Computed values

trigonal lithium hexahydroxyplatinate (P312, no. 149); r²SCAN+rVV10; net moment per formula unit 0.00 μB
tetragonal Mg<sub>2</sub>NiPt (I4/mmm, no. 139); r2SCAN meta-GGA; net moment per formula unit 0.00 μB
tetragonal NaScCoH<sub>5</sub> (P4/nmm, no. 129); r2SCAN meta-GGA; magnetic moment 0.00 μB/formula unit
tetragonal CoNi<sub>2</sub>Pd (P4/mmm, no. 123); WC; magnetic moment 3.38 μB/formula unit
rhombohedral zirconium sulfocarbide (R3m, no. 160); r2SCAN meta-GGA; total magnetic moment 0.00 μB per formula unit
orthorhombic Ba<sub>3</sub>WN<sub>4</sub> (Pbca, no. 61); r2SCAN meta-GGA; total magnetic moment per formula unit 0.00 μB
ZrTiSe2 (P21/m); r2SCAN meta-GGA; magnetic moment 0.00 μB per formula unit
rhombohedral Li<sub>3</sub>NHBr (R3m, no. 160); r2SCAN meta-GGA; total spin moment 0.00 μB/formula unit
tetragonal CeNi<sub>2</sub>Ga<sub>2</sub> (I4/mmm, no. 139); DFT (PBEsol) (remark: doubtful; another spin order may be lower); magnetic moment 0.54 μB/formula unit
tetragonal Li<sub>4</sub>Pt<sub>2</sub>SnSi (P-4m2, no. 115); r2SCAN meta-GGA; magnetic moment 0.00 μB per formula unit
BaAuSF (P42/ncm); r²SCAN+rVV10; magnetic moment per formula unit 0.00 μB
rhombohedral Fe<sub>3</sub>InSnS<sub>2</sub> (R-3m, no. 166); r2SCAN meta-GGA; total spin moment per formula unit 6.99 μB